DFT results

Crystal	Symmetry	Functional	Remark	Result
tetragonal FePd2Pt intermetallic	P4/mmm	r2SCAN	-	energy above hull 77 meV/atom; cohesive energy 4.77 eV/atom; states at Fermi level 0.67 per eV per atom; unenhanced Sommerfeld coefficient 6.28 mJ/(mol K²); density 13.35 g/cm³; formation energy with spin-orbit coupling -0.131 eV/atom
PdAuZn2	P4/mmm	r2SCAN	-	energy above hull 9 meV/atom; cohesive energy 3.02 eV/atom; states at Fermi level 0.28 per eV per atom; unenhanced Sommerfeld coefficient 2.68 mJ/(mol K²); density 12.2 g/cm³; formation energy with spin-orbit coupling -0.407 eV/atom
Ba4ZnGa3	Pmm2	r2SCAN	-	energy above hull 31 meV/atom; cohesive energy 2.66 eV/atom; states at Fermi level 0.77 per eV per atom; unenhanced Sommerfeld coefficient 14.48 mJ/(mol K²); density 4.95 g/cm³
TiNb2	I4/mmm	r2SCAN	-	energy above hull 55 meV/atom; cohesive energy 5.79 eV/atom; states at Fermi level 1.88 per eV per atom; unenhanced Sommerfeld coefficient 13.29 mJ/(mol K²); density 7.32 g/cm³
orthorhombic BaNiAl4 intermetallic	Pmma	r2SCAN	-	energy above hull 24 meV/atom; cohesive energy 3.92 eV/atom; states at Fermi level 0.30 per eV per atom; unenhanced Sommerfeld coefficient 4.20 mJ/(mol K²); density 4.05 g/cm³
tetragonal Sc4Co3Ru intermetallic	P4/mmm	r2SCAN	-	energy above hull 5 meV/atom; cohesive energy 4.94 eV/atom; states at Fermi level 0.37 per eV per atom; unenhanced Sommerfeld coefficient 6.88 mJ/(mol K²); density 6.03 g/cm³
PrSn2	Cmmm	r2SCAN	4f levels left out	energy above hull 0.0 meV/atom; states at Fermi level 0.40 per eV per atom; unenhanced Sommerfeld coefficient 2.82 mJ/(mol K²); density 7.31 g/cm³; formation energy with spin-orbit coupling -0.684 eV/atom
hexagonal lanthanum palladium platinum phosphide (La2PdPtP2)	P-6m2	r2SCAN	-	energy above hull 2 meV/atom; cohesive energy 5.56 eV/atom; states at Fermi level 0.23 per eV per atom; unenhanced Sommerfeld coefficient 3.24 mJ/(mol K²); density 8.38 g/cm³; formation energy with spin-orbit coupling -1.487 eV/atom
cubic ScMgNi2 intermetallic	Fm-3m	r2SCAN	-	energy above hull 65 meV/atom; cohesive energy 4.06 eV/atom; states at Fermi level 0.71 per eV per atom; unenhanced Sommerfeld coefficient 6.68 mJ/(mol K²); density 5.29 g/cm³
tetragonal Zr12TiZn3 intermetallic	P4/mmm	r2SCAN	-	energy above hull 50 meV/atom; cohesive energy 4.91 eV/atom; states at Fermi level 0.93 per eV per atom; unenhanced Sommerfeld coefficient 35.2 mJ/(mol K²); density 6.66 g/cm³
orthorhombic Mg5RhIr2 intermetallic	Pbam	r2SCAN	-	energy above hull 53 meV/atom; cohesive energy 3.88 eV/atom; states at Fermi level 0.23 per eV per atom; unenhanced Sommerfeld coefficient 4.32 mJ/(mol K²); density 8.00 g/cm³; formation energy with spin-orbit coupling -0.329 eV/atom
tetragonal BaCa2Mg intermetallic	P4/mmm	r2SCAN	-	energy above hull 44 meV/atom; cohesive energy 1.98 eV/atom; states at Fermi level 0.85 per eV per atom; unenhanced Sommerfeld coefficient 7.96 mJ/(mol K²); density 2.36 g/cm³
monoclinic ZrTi2Ni3PdAs4	Pm	r2SCAN	-	energy above hull 26 meV/atom; cohesive energy 4.84 eV/atom; states at Fermi level 0.18 per eV per atom; unenhanced Sommerfeld coefficient 4.6 mJ/(mol K²); density 7.46 g/cm³
monoclinic La3Pt3Al8 intermetallic	C2/m	r2SCAN	-	energy above hull 90 meV/atom; cohesive energy 4.97 eV/atom; states at Fermi level 0.45 per eV per atom; unenhanced Sommerfeld coefficient 14.7 mJ/(mol K²); density 7.31 g/cm³; formation energy with spin-orbit coupling -0.856 eV/atom
Cr3C	Pnma	r2SCAN	-	energy above hull 113 meV/atom; cohesive energy 4.41 eV/atom; states at Fermi level 0.60 per eV per atom; unenhanced Sommerfeld coefficient 5.68 mJ/(mol K²); density 7.16 g/cm³
tetragonal chromium nickel antimonide (CrNi6Sb)	P4/mmm	r2SCAN	-	energy above hull 36 meV/atom; cohesive energy 4.27 eV/atom; states at Fermi level 0.84 per eV per atom; unenhanced Sommerfeld coefficient 15.84 mJ/(mol K²); density 9.27 g/cm³; formation energy with spin-orbit coupling -0.026 eV/atom
tetragonal HfPt2Ag intermetallic	P4/mmm	r2SCAN	-	energy above hull 61 meV/atom; cohesive energy 5.97 eV/atom; states at Fermi level 0.25 per eV per atom; unenhanced Sommerfeld coefficient 2.36 mJ/(mol K²); density 16.56 g/cm³; formation energy with spin-orbit coupling -0.797 eV/atom
tetragonal Zr2Co2Ir2ZnIn	P-4m2	r2SCAN	-	energy above hull 65 meV/atom; cohesive energy 5.38 eV/atom; states at Fermi level 0.28 per eV per atom; unenhanced Sommerfeld coefficient 5.28 mJ/(mol K²); density 11.38 g/cm³; formation energy with spin-orbit coupling -0.506 eV/atom
orthorhombic actinium bismuth telluride (Ac3Bi2Te)	Immm	r²SCAN+rVV10	-	energy above hull 0.0 meV/atom; cohesive energy 4.67 eV/atom; states at Fermi level 0.33 per eV per atom; unenhanced Sommerfeld coefficient 4.68 mJ/(mol K²); density 8.63 g/cm³; formation energy with spin-orbit coupling -1.465 eV/atom
MgIr3Al2	Cmmm	r2SCAN	-	energy above hull 0.0 meV/atom; cohesive energy 5.94 eV/atom; states at Fermi level 0.17 per eV per atom; unenhanced Sommerfeld coefficient 2.34 mJ/(mol K²); density 13.21 g/cm³; formation energy with spin-orbit coupling -0.865 eV/atom
Zn8As5P	F-43m	r2SCAN	-	energy above hull 91 meV/atom; cohesive energy 2.25 eV/atom; states at Fermi level 0.35 per eV per atom; unenhanced Sommerfeld coefficient 11.6 mJ/(mol K²); density 5.45 g/cm³
orthorhombic yttrium cobalt telluride (Y6CoTe2)	Amm2	r²SCAN+rVV10	-	energy above hull 22 meV/atom; cohesive energy 4.74 eV/atom; states at Fermi level 0.78 per eV per atom; unenhanced Sommerfeld coefficient 16.65 mJ/(mol K²); density 5.89 g/cm³; formation energy with spin-orbit coupling -0.728 eV/atom
TmRuSi	Pnma	r2SCAN	-	energy above hull 0.0 meV/atom; states at Fermi level 0.72 per eV per atom; unenhanced Sommerfeld coefficient 5.07 mJ/(mol K²); density 9.57 g/cm³
orthorhombic IrCu5Al6 intermetallic	Immm	r2SCAN	-	energy above hull 40 meV/atom; cohesive energy 4.38 eV/atom; states at Fermi level 0.18 per eV per atom; unenhanced Sommerfeld coefficient 5.2 mJ/(mol K²); density 7.15 g/cm³; formation energy with spin-orbit coupling -0.360 eV/atom